Simulation summary

[r2SCAN+rVV10] BeSnSb2 (No. 122): cell volume = 444.8 Å³, number of formula units Z = 4, volume per atom = 27.80 Å³
[DFT-r2SCAN] K3V5O14 (P31m): volume of the conventional unit cell = 327.6 Å³, number of atoms in the cell = 22
[TM] Ge2Si (No. 44) (remark: doubtful: the cell isn't fully relaxed): volume of the conventional unit cell = 258.1 Å³, number of atoms in the cell = 12
[DFT-r2SCAN] NaZr8TaC8Sb2 (No. 157): unit-cell volume = 898.8 Å³, number of formula units Z = 3